Formula; Space group; Functional; Refractive index at 589 nm for light polarized along a; b-axis refractive index at 589 nm; Index of refraction for c-polarized light (589 nm)
BaCu2Si2O7; Pnma; r2SCAN shifted to the HSE06 gap; 1.73; 1.78; 1.87